DFT results

According to PBEsol, Si: the Si(001) surface with 1 Ga and 3 H added, structure ef8fbf has an energy relative to the starting structure of -0.26 eV.